Simulation summary

monoclinic nickel zinc phosphide (Ni₂ZnP₂) (C2/m) by r²SCAN -> quadrupole coupling size (Zn) 24.0 MHz, highest NQR line (Zn) 7.09 MHz, field gradient Vzz (P) 4.62 ×10²¹ V/m², field gradient's asymmetry (P) 0.84
monoclinic indium sulfide (Cc) by HSE -> theoretical band gap 2.1 eV [lab value: In2S3 (β, I41/amd): band gap 2.0 eV]
monoclinic indium cadmium telluride (In₂CdTe₂) (P2₁/m) by GGA-PBEsol -> density of states within about 0.2 eV of the Fermi level 0.328 states/eV per atom
tetragonal W-Pd-Ag compound WPd₂Ag (P4/mmm) by HSE -> elastic constant C33 220.2 GPa, elastic constant C44 81.64 GPa, Poisson's ratio (Hill average) 0.320
stannite Cu₂ZnSiTe₄ (I4̄2m), ε_biax = +1.5% in the (110) plane by evGW0@r²SCAN -> theoretical smallest direct gap 0.804 eV [lab value: unstrained Cu2ZnSiTe4 (stannite, I-42m): band gap 1.47 eV (300 K, direct)]
hexagonal Ta-Rh-Pd compound Ta₄Rh₃Pd₉ (P6̄m2) by r²SCAN -> mean interband ε2 from 800 to 2500 nm 25
orthorhombic Hf-Zn compound HfZn (Cmcm) by r²SCAN -> plasma frequency 4.65 eV, rms Fermi velocity 4.44 ×10⁵ m/s, resistivity times mean free path 11.1 ×10⁻¹⁶ Ω m², lowest plasma frequency 3.48 eV, highest plasma frequency 5.58 eV, resistivity times mean free path along best axis 8.38 ×10⁻¹⁶ Ω m²
triclinic GeAsP (P1) by r²SCAN+rVV10 -> formation energy 0.1 eV per atom
rhombohedral hafnium aluminum sulfide (HfAlS₂) (R3̄m) by LDA -> density of states within about 0.2 eV of the Fermi level 0.424 states/eV per atom
rhombohedral zirconium gallium carbide (Zr₂GaC) (R3̄m) by r²SCAN -> states at the Fermi level per eV per atom of its element (Zr 4d) 0.41, states at the Fermi level per eV per atom of its element (Ga 4s) 0.018, states at the Fermi level per eV per atom of its element (Ga 4p) 0.27, states at the Fermi level per eV per atom of its element (C 2p) 0.067
monoclinic bismuth cobalt fluoride (BiCo₂F₉) (C2) by r²SCAN+U -> electron density of states mass 48 m_e, effective density of conduction states at 300 K 8.5e+21 per cm³, distance to the next conduction band of its spin 0.03 eV, hole mass 3.9 m_e, hole density of states mass 5.4 m_e, effective density of valence states at 300 K 3.2e+20 per cm³
stannite Cu₂CdGeTe₄, Cu 2p core level, reference: copper, in space group 225 by r²SCAN -> binding energy from the valence band top 932.70 eV, binding energy shift 0.00 eV, initial state part of the shift -0.76 eV, screening part of the shift 0.77 eV
hexagonal strontium indium nitride (SrIn₂N₂) (P6₃/mmc), holes by HSE06 with spin–orbit coupling -> Seebeck coefficient at 600 K (doping 1e+18 per cm³) 567 μV/K, Seebeck coefficient at 600 K (doping 1e+19 per cm³) 370 μV/K, Seebeck coefficient at 600 K (doping 1e+20 per cm³) 179 μV/K
Ba2AuBi (Fm-3m), (111) surface by r²SCAN+rVV10 -> surface energy 0.6 J/m²
orthorhombic dysprosium aluminate by r²SCAN -> rms displacement at 298 K (Dy, a) 0.060 Å, rms displacement at 298 K (Dy, b) 0.059 Å, rms displacement at 298 K (Dy, c) 0.060 Å, rms displacement at 298 K (Al, a) 0.057 Å, rms displacement at 298 K (Al, b) 0.054 Å, rms displacement at 298 K (Al, c) 0.056 Å
orthorhombic Cd₃SeS₂ (Fdd2) by r²SCAN+rVV10 and r²SCAN -> elastic constant (C11) 86.0 GPa, elastic constant (C12) 39.4 GPa, elastic constant (C13) 54.5 GPa, elastic constant (C22) 86.2 GPa, elastic constant (C23) 54.5 GPa, elastic constant (C33) 70.8 GPa
monoclinic PtSi₂O₆ (C2) by r²SCAN -> theoretical band gap 2.1 eV
trigonal ZrSiC₂ (P3m1), ε_biax = +1.2% in the (0001) plane by AM05 -> theoretical smallest direct gap 0.968 eV
tetragonal TiMnNi₂Pt₂Al₂ (P4̄m2) by r²SCAN -> reflectance (450 nm) 47 %, reflectance (550 nm) 51 %, reflectance (633 nm) 48 %, reflectance (650 nm) 47 %
monolayer MoS2 on TaSe2 by r²SCAN+rVV10 -> unrelaxed work of separation 0.301 J/m², spacing 3.37 Å, work function of the contact 5.62 eV, change of vacuum level on adding the sheet -0.0662 eV
tetragonal silver lead iron fluoride (AgPbFeF₆) (P4₂nm) by r²SCAN+U shifted to the HSE06 gap -> onset of direct absorption at 1 per μm 3.69 eV, theoretical onset above band gap 0.00 eV, onset of direct absorption at 10 per μm 3.77 eV, direct absorption at 589 nm 0.00 per μm, efficiency of an ideal solar cell 0.5 μm thick by direct absorption 0.6 %
4H-silver, ε_biax = +2% in the (0001) plane by r²SCAN -> lowest optical phonon at the zone centre (negative if imaginary) 52.63 cm⁻¹
rhombohedral Mg-Zr compound MgZr₂ (R3̄m) by r²SCAN -> elastic constant (C11) 131 GPa, elastic constant (C12) 44.8 GPa, elastic constant (C13) 38.0 GPa, elastic constant (C33) 144 GPa, elastic constant (C44) 44.2 GPa, elastic constant (C14) 4.3 GPa
cubic Fe-Sn compound Fe₃Sn (Pm3̄m) by r²SCAN -> sizes of spin moments (with spin-orbit coupling, Fe) 2.80 μB, net spin moment (with spin-orbit coupling) 7.91 μB per formula unit
cubic ordered InAs₀.₈₇₅P₀.₁₂₅ (F4̄3m), hydrogen interstitial defect (Hᵢ) by HSE -> transition level above valence band (+1/0) 0.53 eV, transition level below conduction band (+1/0) 0.00 eV
tetragonal copper magnesium fluoride (CuMg₂F₆) (P4₂/mnm) by HSE -> theoretical least direct gap 4.51 eV
orthorhombic beryllium hafnium telluride (BeHfTe) (Cmcm) by HSE -> theoretical band gap 0.0 eV
tetragonal beryllium mercury sulfide (BeHg₃S₄) (I4̄2m) by LDA -> hole mass (harmonic mean over directions) 0.143 m_e
ScZr2Cu3Al3 (Amm2), (010) surface, ending in ScCuAl over Al by r²SCAN -> work function 4.1 eV
hexagonal barium zinc silicide (BaZnSi) (P6₃/mmc) by r²SCAN -> absorption of a small sphere in water (400 to 700 nm) 13 μm²/μm³, absorption of a small sphere in water (700 to 1350 nm) 4.9 μm²/μm³
Zr5Ge2As (I4/mcm) by r²SCAN -> volume 20 Å³ per atom
BaPdAgSn2 (P4/nmm) by r²SCAN -> formation energy -0.6 eV per atom